DFT results

[DFT-r2SCAN] trigonal Pd2ZrO6 in P-31m: vib. entropy (50 K) = 5.4 J/(mol K), vib. entropy (100 K) = 28.8 J/(mol K), vib. entropy (200 K) = 90.0 J/(mol K), vib. entropy (298 K) = 147.6 J/(mol K), vib. entropy (600 K) = 279.0 J/(mol K), vib. entropy (1000 K) = 387.9 J/(mol K)
[DFT-r2SCAN] rhombohedral Sc8C3NS4 in R-3m: hull distance = 1 meV/atom, cohesive energy (E_coh) = 6.19 eV atom⁻¹, DOS at EF = 0.15 per eV per atom, γ_band = 5.4 mJ/(mol K²), ρ = 3.73 g/cm3
[PBEsol+DMFT] trigonal HfWNbC3 in P3m1: electronic specific heat coefficient = 5.022 mJ/(mol K²)
[DFT-r2SCAN] monoclinic VNiGe in P21/m: hull distance = 16 meV/atom, cohesive energy (E_coh) = 4.78 eV atom⁻¹, DOS at EF = 0.59 per eV per atom, γ_band = 4.17 mJ/(mol K²), ρ = 7.68 g/cm3
[r²SCAN+rVV10] amorphous Se83As17 (remark: a learned potential made the glass): vibrational entropy (300 K) = 5.28 k_B per atom, energy of zero-point motion = 24.8 meV/atom
[DFT-r2SCAN] orthorhombic Lu3Co in Pnma: hull distance = 9 meV/atom, cohesive energy (E_coh) = 4.52 eV atom⁻¹, DOS at EF = 0.94 per eV per atom, γ_band = 8.84 mJ/(mol K²), ρ = 10.47 g/cm3
[DFT-r2SCAN] La4ZnSi in F-43m: hull distance = 106 meV/atom, cohesive energy (E_coh) = 3.96 eV atom⁻¹, DOS at EF = 0.81 per eV per atom, γ_band = 11.40 mJ/(mol K²), ρ = 5.84 g/cm3
[DFT-r2SCAN] rhombohedral CuGePSe in R3m: hull distance = 24 meV/atom, cohesive energy (E_coh) = 3.62 eV atom⁻¹, DOS at EF = 0.12 per eV per atom, γ_band = 1.12 mJ/(mol K²), ρ = 5.02 g/cm3
[DFT-PBEsol] orthorhombic silicon dioxide (SiO2) in C2221, at 2 GPa: lowest zone-centre optic mode frequency (negative when imaginary) = 56.11 cm-1, linear CTE α_avg (300 K) = 17.29 10⁻⁶/K, average Grüneisen parameter at room temperature = 0.738, molar heat capacity at constant pressure and 300 K = 45.42 J/(mol K), entropy at 298.15 K = 46.86 J/(mol K); vs lab value: SiO2 (alpha, P3121) at ambient pressure: standard entropy 41.84 J/(mol K) (298 K); SiO2 (amorphous) at ambient pressure: linear thermal expansion coefficient 0.5 10⁻⁶/K (300 K), heat capacity 43.8 J/(mol K) (273 to 373 K); SiO2 (quartz, P3121) at ambient pressure: Grüneisen parameter 0.675 (298 K)
[PBEsol+DMFT] orthorhombic TiCoPtAl in F222: electronic specific heat coefficient = 5.368 mJ/(mol K²)
[DFT-r2SCAN] monoclinic SrSnV2O8 in C2/c: heat capacity at constant volume (50 K) = 42 J/(mol K), heat capacity at constant volume (100 K) = 101 J/(mol K), heat capacity at constant volume (200 K) = 178 J/(mol K), heat capacity at constant volume (298 K) = 220 J/(mol K), heat capacity at constant volume (600 K) = 271 J/(mol K), heat capacity at constant volume (1000 K) = 288 J/(mol K)
[r²SCAN, harmonic, at constant volume] rhombohedral lithium metavanadate (LiVO3) in R3c: harmonic phonon specific heat Cph at 298 K using the r2SCAN functional = 90.0 J/(mol K)
[DFT-r2SCAN] tetragonal Sc3TaPd12 in P4/mmm: hull distance = 0.0 meV/atom, cohesive energy (E_coh) = 5.12 eV atom⁻¹, DOS at EF = 0.27 per eV per atom, γ_band = 10.1 mJ/(mol K²), ρ = 10.63 g/cm3, ΔHf (incl. SOC) = -0.791 eV atom⁻¹
[r²SCAN+rVV10] amorphous In2O3-ZnO (27.6 mol% ZnO, balance In2O3) (remark: a learned potential made the glass): vibrational entropy (300 K) = 2.75 k_B per atom, energy of zero-point motion = 59.0 meV/atom
[DFT-r2SCAN] tetragonal ZrZn2Al in P4/mmm: hull distance = 0.0 meV/atom, cohesive energy (E_coh) = 3.49 eV atom⁻¹, DOS at EF = 0.30 per eV per atom, γ_band = 2.84 mJ/(mol K²), ρ = 6.26 g/cm3
[r²SCAN+rVV10] orthorhombic Y2GaTe in Cmcm: hull distance = 3 meV/atom, cohesive energy (E_coh) = 4.76 eV atom⁻¹, DOS at EF = 0.59 per eV per atom, γ_band = 5.60 mJ/(mol K²), ρ = 5.94 g/cm3, ΔHf (incl. SOC) = -1.203 eV atom⁻¹